Computed values

DFT-HSE06 run on amorphous WO₃, Cl dopant on an O site, site-to-site average (remark: this method missed its lab check; a learned potential made the glass; only 1 of 6 sites gave a value) finished: vertical level above valence band (charge -1 to 0) = 2.45 eV, vertical level below conduction band (charge -1 to 0) = 1.48 eV
QSGW with the vertex run on SrAu₂O₄ [I4₁/a] finished: band gap by QSGW with the vertex = 3.79 eV, least direct gap by QSGW with the vertex = 3.83 eV
DFT-r2SCAN run on Ag₃In [C2/m] finished: states at the Fermi level = 0.27 per eV per atom
DFT-r2SCAN run on Mg₄Ni₃Cu [P4/mmm] finished: magnetic moment = 0.08 μB/atom